DFT-r2SCAN run on Ti3Mn2Rh (space group P-3m1), (10-13) surface finished: surface formation energy = 2.24 J m-2
DFT-r2SCAN run on Sr2PdGa3(20-21) (space group P6/mmm) finished: surface formation energy = 0.71 J m-2
r²SCAN+rVV10 run on L10 TiAl(101) finished: surface formation energy = 1.98 J m-2
DFT-r2SCAN run on TaRh2(100) (space group Pnma), outermost layer Rh, subsurface Rh and Ta finished: surface formation energy = 2.64 J m-2
DFT-r2SCAN run on KGaGe (space group P63/mmc), (11-24) surface finished: surface formation energy = 0.56 J m-2
DFT-r2SCAN run on MnCoB(010) (space group Fmmm) finished: surface formation energy = 2.56 J m-2
DFT-r2SCAN run on Nb2Mo2O11(010) (space group Cm) finished: surface formation energy = 0.86 J m-2
DFT (LDA) run on CoAsO4(110) (space group Imma), 8.0 Å thin film (remark: doubtful: it includes the strain energy of another functional's geometry) finished: surface formation energy = 1.27 J m-2
DFT-r2SCAN run on LaZnAl (space group Imm2), (100) surface, 4.6 Å film finished: surface formation energy = 1.15 J m-2
DFT-r2SCAN run on Sr2Ta4H13(110) (space group F-43m) finished: surface formation energy = 0.92 J m-2
DFT-r2SCAN run on Zr2Ta2C3 (space group C2/m), (201) surface finished: surface formation energy = 2.48 J m-2
DFT-r2SCAN run on NiSn(010) (space group C2/m), NSP calculation finished: surface formation energy = 1.13 J m-2
PET-MAD-S 1.6 (machine-learned potential) run on B4PAs2Sb(11-20) (space group R3m), 8.5 Å thin film finished: surface formation energy = 1.42 J m-2
MACE-MPA-0 (machine-learned potential) run on TaNb2VC2(11-20) (space group P3m1), 4.6 Å thin film finished: surface formation energy = 2.88 J m-2
DFT-r2SCAN run on MnFeGa2(100) (space group P4/mmm) finished: surface formation energy = 1.48 J m-2
DFT-r2SCAN run on ZrO(310) (space group Pm-3m) finished: surface formation energy = 1.37 J m-2
DFT-r2SCAN run on ordered Sn0.25Ge0.5Si0.25(110) (space group I-42d), outermost layer Ge, subsurface SnSi finished: surface formation energy = 1.09 J m-2
DFT-r2SCAN run on Mg4Rh3Au(11-20) (space group R-3m) finished: surface formation energy = 1.58 J m-2
DFT-r2SCAN run on monoclinic LaTaO4(012) finished: surface formation energy = 0.93 J m-2
DFT-r2SCAN run on NaTlS(100) (space group Pnma) finished: surface formation energy = 0.24 J m-2
DFT-r2SCAN run on ZnAl2GeSb4(102) (space group I-42m) finished: surface formation energy = 0.63 J m-2
HISS+SOC run on SrAgBiSe3(010) (space group P21/m), 4.2 Å thin film (remark: doubtful: it includes the strain energy of another functional's geometry) finished: surface formation energy = 0.32 J m-2
DFT-r2SCAN run on Be15VO16(010) (space group P1) finished: surface formation energy = 1.17 J m-2
DFT-r2SCAN run on wurtzite CuH(10-10), outermost layer CuH, subsurface CuH finished: surface formation energy = 0.55 J m-2